| Formula | Symmetry | Method | Remark | Result |
|---|---|---|---|---|
| laitakarite (Bi4Se3) | R-3m | r2SCAN+SOC | The undoped crystal's own electrons and holes change the coefficient by 10 μV/K or more up to 10²⁰ per cm³ at 300 K, up to 10²⁰ at 600 K and up to 10²¹ at 900 K, and the second set's often at heavier doping and lower temperature too. Those values, of which some even have their sign reversed, hang on the overlap, and on giving electrons and holes the same relaxation time. r2SCAN can close a real gap. HSE06 gives these bands no gap | a-axis Seebeck coefficient αa (undoped, T = 300 K) -43 μV K⁻¹; a-axis Seebeck coefficient αa (undoped, T = 600 K) -65 μV K⁻¹; a-axis Seebeck coefficient αa (undoped, T = 900 K) -63 μV K⁻¹; Seebeck coefficient Sc of the undoped material at 300 K -79 μV K⁻¹; Seebeck coefficient Sc of the undoped material at 600 K -127 μV K⁻¹; Seebeck coefficient Sc of the undoped material at 900 K -132 μV K⁻¹ |
| Mg2InPN4 | Pmn21 | r2SCAN meta-GGA | - | mean on-site interatomic force constant (IFC) for Mg 191 N/m; mean on-site interatomic force constant (IFC) for In 238 N/m; mean on-site interatomic force constant (IFC) for P 668 N/m; mean on-site interatomic force constant (IFC) for N 324 N/m |